Simulation summary

Crystal; Space group; System; Functional; Remark; Result
(1 1 0) CuCo3 surface; #123; 7.0 Å film; HSE06; doubtful: it includes the strain energy of another functional's geometry; surface energy γ 1.69 J m⁻²
Cu5Zr; #216; -; r2SCAN; -; "λep 0.47; percentage of the electron-phonon coupling constant λ from the three lowest branches 25 %; SC transition temperature (Tc) 0.83 K; superconducting critical temperature Tc (anisotropic calculation) 1.0 K; McMillan Tc 0.93 K; critical temperature Tc estimated with the Allen–Dynes equation 0.95 K"